Sr2Ag2Zn15 (space group R-3m) by DFT-r2SCAN -> E_above_hull 35 meV/atom, cohesive energy E_c 1.84 eV/atom, density of states at the Fermi level 0.32 per eV per atom, unenhanced Sommerfeld coefficient γ 14.4 mJ/(mol K²), ρ 7.11 g/cm³
LaRh2In (space group P63/mmc) by DFT-r2SCAN -> E_above_hull 89 meV/atom, cohesive energy E_c 4.95 eV/atom, density of states at the Fermi level 0.60 per eV per atom, unenhanced Sommerfeld coefficient γ 5.68 mJ/(mol K²), ρ 9.17 g/cm³
GdNi2P2 (space group I4/mmm), ε_[100] = -1.6%, uniaxial by PBEsol+DMFT -> Sommerfeld coefficient γ 4.260 mJ/(mol K²)
Ca3Ga2Ge4 (space group C2/m) by DFT-r2SCAN -> E_above_hull 50 meV/atom, cohesive energy E_c 3.60 eV/atom, density of states at the Fermi level 0.08 per eV per atom, unenhanced Sommerfeld coefficient γ 1.62 mJ/(mol K²), ρ 4.58 g/cm³
Ru3Al5 (space group I4mm) by PBEsol+DMFT -> Sommerfeld coefficient γ 7.072 mJ/(mol K²)
Gd2Ni8P (space group Amm2) by PBEsol+DMFT at 600 K with a fixed double counting -> spectral weight on magnetic ions normalised to the total at the poorer edge of the DMFT energy gap, assigned 0 if there is no gap or a broad band sets it 0.00 %, electronic heat capacity coefficient by DMFT 30 mJ/(mol K²)
Pd3CrS4 (space group P-43m) by DFT-r2SCAN -> E_above_hull 226 meV/atom, cohesive energy E_c 3.85 eV/atom, density of states at the Fermi level 0.65 per eV per atom, unenhanced Sommerfeld coefficient γ 12.24 mJ/(mol K²), ρ 4.73 g/cm³
NbCo4Cu (space group F-43m) by DFT-r2SCAN -> E_above_hull 62 meV/atom, cohesive energy E_c 4.85 eV/atom, density of states at the Fermi level 1.06 per eV per atom, unenhanced Sommerfeld coefficient γ 15.00 mJ/(mol K²), ρ 8.93 g/cm³